Computed values

compound  symmetry  functional  mass that the first step takes up as Cu [%]
Ti2Ni2Si3  Cmcm  DFT (r2SCAN)  85.5